{"formula": "AgW", "sg": "Cmmm", "xc": "PET-OMat-S (machine-learned potential)", "volume of the unit cell (Z = 2) [Å³]": 67.22, "volume per atom [Å³]": 16.81}